Calculated properties

| Formula | Space group | Theory | Strongest infrared line wavenumber [1/cm] | Highest infrared intensity among the vibrational modes [km/mol] | sum of IR intensities [km/mol] | Wavenumber of the highest-lying longitudinal polar phonon [1/cm] |
|---|---|---|---|---|---|---|
| BaMg3(CO3)4 | R32, #155 | r2SCAN | 1407 | 5852 | 14493 | 1631 |
| Rb2LiVS4 | Fddd, #70 | r2SCAN+rVV10 and r2SCAN | 437 | 940 | 1756 | 524 |
| BaPdTe | I41md, #109 | r2SCAN+rVV10 and r2SCAN | 102 | 169 | 269 | 162 |
| SrLaFeSnO6 | Pc, #7 | r2SCAN+U and HSE06 | 252 | 923 | 9328 | 705 |
| BaHf(BO3)2 | R-3c, #167 | r2SCAN | 1238 | 6920 | 10377 | 1405 |
| BaMg2V2O8 | I41/acd, #142 | r2SCAN | 788 | 2913 | 9553 | 927 |
| Hg3O2Cl2 | P21/c | r2SCAN | 531 | 509 | 2468 | 565 |
| SrMg2F6 | P-31m | r2SCAN | 422 | 1140 | 2183 | 579 |